Computed values

CuSn₂ [#140] by DFT-HSE06 -> lowest optical phonon at the zone centre (negative if imaginary) 67.75 cm⁻¹
Ce₃CrN [#221] by DFT-r2SCAN (remark: doubtful) -> lowest optical phonon at the zone centre (negative if imaginary) 56.13 cm⁻¹
AuAgCl6 [R-3], -0.5% biaxial strain in the (0001) plane by DFT-r2SCAN -> lowest optical phonon at the zone centre (negative if imaginary) 72.27 cm⁻¹
GaAl5N3As3 [P3m1] by DFT-PBEsol -> lowest optical phonon at the zone centre (negative if imaginary) 43.70 cm⁻¹